First-principles data

CClN (space group Pmmn), at 3 GPa
functional: DD-r²SCANH
theoretical lowest direct bandgap: 9.231 eV

normal spinel MgAl2O4, +2.4% [111] uniaxial strain
functional: r²SCAN+D3(BJ)
theoretical lowest direct bandgap: 6.053 eV